compound  space group  functional  max. k_t² [%]  piezoelectric charge coefficient d33 along the direction of its maximum [pC/N]  piezoelectric coefficient e33 along the direction of its maximum [C m⁻²]  largest thin-film transverse piezoelectric coefficient e31,f [C m⁻²]  maximum longitudinal piezoelectric voltage coefficient [mV m/N]  (e31,f²/ε)_max [GPa]
BaSr3Zr4O12  Pm  DFT-r2SCAN  0.1  2.0  0.37  0.43  5.8  0.5